Computed values

## MoNb₄ in I4/m, tetragonal
r²SCAN results
incompressibility: 190 GPa